First-principles data

Compound; Space group; Method; Result; observed
Mg4P6N12S; I-43m, no. 217; r2SCAN; "strongest Raman line 714 cm-1; strongest Raman line percent of area 59; strongest Raman line efficiency 63 ×10⁻⁹ per cm per sr; total Raman efficiency 110 ×10⁻⁹ per cm per sr; mean electronic permittivity 3.69"; -
CaB3O6H; Pna21, no. 33; r2SCAN; "strongest Raman line 3569 cm-1; strongest Raman line percent of area 33; strongest Raman line efficiency 30 ×10⁻⁹ per cm per sr; total Raman efficiency 91 ×10⁻⁹ per cm per sr; mean electronic permittivity 2.68"; -
CdTiO3 (cadmium titanate); Pmc21, no. 26; r2SCAN; "strongest Raman line 195 cm-1; strongest Raman line percent of area 15; strongest Raman line efficiency 1700 ×10⁻⁹ per cm per sr; total Raman efficiency 11000 ×10⁻⁹ per cm per sr; mean electronic permittivity 6.20"; -
BaGeB2Se6; P1, no. 1; r2SCAN; "strongest Raman line 217 cm-1; strongest Raman line percent of area 27; strongest Raman line efficiency 3000 ×10⁻⁹ per cm per sr; total Raman efficiency 11000 ×10⁻⁹ per cm per sr; mean electronic permittivity 6.81"; -
Mg3CaSi4O12; C2, no. 5; r2SCAN; "strongest Raman line 666 cm-1; strongest Raman line percent of area 19; strongest Raman line efficiency 15 ×10⁻⁹ per cm per sr; total Raman efficiency 79 ×10⁻⁹ per cm per sr; mean electronic permittivity 2.78"; -
brannerite-type zinc metavanadate; -; r2SCAN; "strongest Raman line 950 cm-1; strongest Raman line percent of area 31; strongest Raman line efficiency 1800 ×10⁻⁹ per cm per sr; total Raman efficiency 5700 ×10⁻⁹ per cm per sr; mean electronic permittivity 5.31"; -
MgAl2O4 (magnesium aluminate); P3m1, no. 156; r2SCAN; "strongest Raman line 410 cm-1; strongest Raman line percent of area 37; mean electronic permittivity 2.92"; MgAl2O4 (Fd-3m): electronic permittivity 3 (from n squared)
PdBaF4; I4/mcm, no. 140; r2SCAN; "strongest Raman line 505 cm-1; strongest Raman line percent of area 32; strongest Raman line efficiency 72 ×10⁻⁹ per cm per sr; total Raman efficiency 220 ×10⁻⁹ per cm per sr; mean electronic permittivity 2.62"; -
RhPSe; P213; r2SCAN; "strongest Raman line 225 cm-1; strongest Raman line percent of area 39; strongest Raman line efficiency 4500 ×10⁻⁹ per cm per sr; total Raman efficiency 12000 ×10⁻⁹ per cm per sr; mean electronic permittivity 17.36"; -
ZrAsO4; Cm; r2SCAN; "strongest Raman line 222 cm-1; strongest Raman line percent of area 11; strongest Raman line efficiency 74 ×10⁻⁹ per cm per sr; total Raman efficiency 650 ×10⁻⁹ per cm per sr; mean electronic permittivity 3.69"; -
Re2O5(SO4)2; Pba2; r2SCAN+rVV10 and r2SCAN; "strongest Raman line 1061 cm-1; strongest Raman line percent of area 13; strongest Raman line efficiency 200 ×10⁻⁹ per cm per sr; total Raman efficiency 1500 ×10⁻⁹ per cm per sr; mean electronic permittivity 3.21"; -
YLu7O12; I212121, no. 24; r2SCAN; "strongest Raman line 392 cm-1; strongest Raman line percent of area 21; strongest Raman line efficiency 33 ×10⁻⁹ per cm per sr; total Raman efficiency 160 ×10⁻⁹ per cm per sr; mean electronic permittivity 3.86"; -
ferroelectric rubidium dihydrogen phosphate; Fdd2, no. 43; r2SCAN; "strongest Raman line 2469 cm-1; strongest Raman line percent of area 24; strongest Raman line efficiency 42 ×10⁻⁹ per cm per sr; total Raman efficiency 180 ×10⁻⁹ per cm per sr; mean electronic permittivity 2.24"; -
CdMgSeS; R3m, no. 160; r2SCAN+rVV10 and r2SCAN; "strongest Raman line 55 cm-1; strongest Raman line percent of area 70; strongest Raman line efficiency 430 ×10⁻⁹ per cm per sr; total Raman efficiency 610 ×10⁻⁹ per cm per sr; mean electronic permittivity 4.93"; -
defect chalcopyrite cadmium aluminum selenide; I-4, no. 82; r2SCAN+rVV10 and r2SCAN; "strongest Raman line 136 cm-1; strongest Raman line percent of area 64; strongest Raman line efficiency 1400 ×10⁻⁹ per cm per sr; total Raman efficiency 2200 ×10⁻⁹ per cm per sr; mean electronic permittivity 5.61"; -
Mo4Y2O15; P21/c, no. 14; r2SCAN; "strongest Raman line 971 cm-1; strongest Raman line percent of area 27; strongest Raman line efficiency 310 ×10⁻⁹ per cm per sr; total Raman efficiency 1100 ×10⁻⁹ per cm per sr; mean electronic permittivity 3.41"; -
GaIn7P8; F-43m, no. 216; r2SCAN+rVV10 and r2SCAN; "strongest Raman line 305 cm-1; strongest Raman line percent of area 55; strongest Raman line efficiency 1000 ×10⁻⁹ per cm per sr; total Raman efficiency 1900 ×10⁻⁹ per cm per sr; mean electronic permittivity 9.66"; -
In4SnS8; R3m; r2SCAN; "strongest Raman line 326 cm-1; strongest Raman line percent of area 41; strongest Raman line efficiency 880 ×10⁻⁹ per cm per sr; total Raman efficiency 2200 ×10⁻⁹ per cm per sr; mean electronic permittivity 6.51"; -
KHC4O4Cl2; P1, no. 1; r2SCAN; "strongest Raman line 92 cm-1; strongest Raman line percent of area 16; strongest Raman line efficiency 98 ×10⁻⁹ per cm per sr; total Raman efficiency 630 ×10⁻⁹ per cm per sr; mean electronic permittivity 2.66"; -
L21 InTiAu2; -; r2SCAN; strongest Raman line 80 cm-1; -
Au2SrO4; I41/a, no. 88; r2SCAN; "strongest Raman line 492 cm-1; strongest Raman line percent of area 68; strongest Raman line efficiency 1100 ×10⁻⁹ per cm per sr; total Raman efficiency 1700 ×10⁻⁹ per cm per sr; mean electronic permittivity 5.84"; -
ZnAgAsO4; I-4, no. 82; r2SCAN; "strongest Raman line 831 cm-1; strongest Raman line percent of area 49; strongest Raman line efficiency 420 ×10⁻⁹ per cm per sr; total Raman efficiency 850 ×10⁻⁹ per cm per sr; mean electronic permittivity 3.45"; -
ZnMgS2; Pmc21, no. 26; r2SCAN; "strongest Raman line 68 cm-1; strongest Raman line percent of area 25; strongest Raman line efficiency 15 ×10⁻⁹ per cm per sr; total Raman efficiency 59 ×10⁻⁹ per cm per sr; mean electronic permittivity 4.50"; -
Rb2GeSi3O9; P63/m, no. 176; r2SCAN; "strongest Raman line 501 cm-1; strongest Raman line percent of area 37; strongest Raman line efficiency 33 ×10⁻⁹ per cm per sr; total Raman efficiency 91 ×10⁻⁹ per cm per sr; mean electronic permittivity 2.73"; -